| formula | symmetry | method | unit cell volume [Å³] | number of atoms in the cell | volume per atom [Å³] |
|---|---|---|---|---|---|
| Ru3PdAl4 | Pmmm | r²SCAN | 107.3 | 8 | 13.41 |